r2SCAN+rVV10 run on NiGe₄ (No. 123) finished: avg. Bader vol. (Ni) = 12.1 Å3, avg. Bader vol. (Ge) = 18.1 Å3
r2SCAN+rVV10 run on Fr3MnH5 (I4/mcm) finished: avg. Bader vol. (Fr) = 42.5 Å3, avg. Bader vol. (Mn) = 17.6 Å3, avg. Bader vol. (H) = 15.0 Å3
DFT (r2SCAN) run on CdFePa2O8 (I-4) finished: avg. Bader vol. (Cd) = 14.5 Å3, avg. Bader vol. (Fe) = 8.3 Å3, avg. Bader vol. (Pa) = 14.9 Å3, avg. Bader vol. (O) = 12.6 Å3
DFT (r2SCAN) run on BaCuO2 (Cmcm) finished: avg. Bader vol. (Ba) = 24.1 Å3, avg. Bader vol. (Cu) = 12.3 Å3, avg. Bader vol. (O) = 14.2 Å3
r2SCAN+rVV10 run on Pd₃VTe₈ (No. 12) finished: avg. Bader vol. (Pd) = 18.2 Å3, avg. Bader vol. (V) = 11.9 Å3, avg. Bader vol. (Te) = 29.3 Å3
DFT (r2SCAN) run on Pd₈Cu₂Bi (No. 12) finished: avg. Bader vol. (Pd) = 15.7 Å3, avg. Bader vol. (Cu) = 11.5 Å3, avg. Bader vol. (Bi) = 17.8 Å3
r2SCAN+U run on KHgUBr₆ (No. 163) finished: avg. Bader vol. (K) = 23.5 Å3, avg. Bader vol. (Hg) = 42.5 Å3, avg. Bader vol. (U) = 18.9 Å3, avg. Bader vol. (Br) = 42.2 Å3
r2SCAN+rVV10 run on K₄BeP₂ (No. 166) finished: avg. Bader vol. (K) = 24.9 Å3, avg. Bader vol. (Be) = 4.2 Å3, avg. Bader vol. (P) = 55.8 Å3
r2SCAN+U+rVV10 run on RbNaCoBr₄ (No. 11) finished: avg. Bader vol. (Rb) = 28.9 Å3, avg. Bader vol. (Na) = 10.4 Å3, avg. Bader vol. (Co) = 13.5 Å3, avg. Bader vol. (Br) = 40.9 Å3
DFT (r2SCAN) run on Ni₆Sb (No. 166) finished: avg. Bader vol. (Ni) = 11.0 Å3, avg. Bader vol. (Sb) = 15.8 Å3
DFT (r2SCAN) run on Sr₂Ni₃CuSi₂ (No. 156) finished: avg. Bader vol. (Sr) = 20.1 Å3, avg. Bader vol. (Ni) = 17.1 Å3, avg. Bader vol. (Cu) = 16.9 Å3, avg. Bader vol. (Si) = 20.1 Å3
r2SCAN+rVV10 run on C8H17N3O5 (P21) finished: avg. Bader vol. (C) = 7.2 Å3, avg. Bader vol. (H) = 4.8 Å3, avg. Bader vol. (O) = 17.7 Å3, avg. Bader vol. (N) = 13.4 Å3
DFT (r2SCAN) run on SrAu₄Ga₈Si (No. 99) finished: avg. Bader vol. (Sr) = 18.4 Å3, avg. Bader vol. (Au) = 25.2 Å3, avg. Bader vol. (Ga) = 16.5 Å3, avg. Bader vol. (Si) = 21.2 Å3
r2SCAN+rVV10 run on AuPI₃ (No. 2) finished: avg. Bader vol. (Au) = 24.2 Å3, avg. Bader vol. (P) = 17.6 Å3, avg. Bader vol. (I) = 41.8 Å3
DFT (r2SCAN) run on CsSbF6 (R-3m) finished: avg. Bader vol. (Cs) = 35.8 Å3, avg. Bader vol. (Sb) = 8.2 Å3, avg. Bader vol. (F) = 17.7 Å3